Simulation summary

Zn4Se3S (R3m, rhombohedral) / DFT-r2SCAN / cell volume V (hexagonal axes): 526.1 Å³ / number of atoms in the cell: 24
LiIr2Sn2Ge2 (R-3m, rhombohedral) / DFT-r2SCAN / unit cell volume (hexagonal axes): 366.7 Å³ / number of formula units Z: 3 / volume per atom: 17.46 Å³
monoclinic aluminium niobate / DFT-r2SCAN / unit cell volume: 281.8 Å³ / number of formula units Z: 4 / volume per atom: 11.74 Å³
Er2V2Ti2Si5 (Ibam, orthorhombic) / DFT-PBE / unit cell volume (Z = 4): 735.2 Å³ / volume per atom: 16.71 Å³
GdFePt (Imma) / DFT-PBE / cell volume: 215.0 Å³ / number of formula units Z: 4 / volume per atom: 17.92 Å³
GaAl3P2As2 (R3m, rhombohedral) / r2SCAN+SOC / volume of the unit cell (hexagonal axes): 519.2 Å³ / number of formula units Z: 3
ZrPd (P4/nmm, tetragonal) / PBEsol+SOC / conventional cell volume: 72.40 Å³ / number of atoms in the cell: 4 / volume per atom: 18.10 Å³
SrCaAuGa (R3m, rhombohedral) / SevenNet-l3i5 (machine-learned potential) / volume of the unit cell (hexagonal axes, Z = 3): 413.6 Å³
FeB2O4 (P-1, triclinic) / r2SCAN+U / unit cell volume: 113.4 Å³ / number of formula units Z: 2
TiNi3Au2 (Cmmm, orthorhombic) / DFT-HSE06 / unit cell volume (12 atoms): 161.6 Å³
RuIr (P4/mmm, tetragonal) / SevenNet-0 (machine-learned potential) / unit cell volume: 28.47 Å³ / number of formula units Z: 1
YCoGa2 (Cmcm, orthorhombic) / DFT-PBE / unit-cell volume (16 atoms): 279.4 Å³